DFT results

1. LiF(100) (Fm-3m)/InP(110) (F-43m) interface: r²SCAN+rVV10 work of separation 0.224 J/m^2, minimum interfacial distance 2.32 Å, interface dipole potential step ΔV -1.32 eV